r2SCAN meta-GGA run on Ba-Ag-Zn compound BaAg10Zn2 (Fmmm) finished: cell volume (52 atoms) = 996.3 Å³, volume per atom = 19.16 Å³
HSE06 hybrid DFT run on K2CdSiS4 (C2) finished: cell volume = 428.2 Å³, number of formula units Z = 2
r2SCAN meta-GGA run on Cs2HfF6 (caesium hexafluorohafnate) (P-3m1) finished: cell volume (9 atoms) = 176.0 Å³
r2SCAN+rVV10 run on barium strontium beryllium oxide Ba2SrBeO4 (P21/m) finished: cell volume = 268.2 Å³, number of formula units Z = 2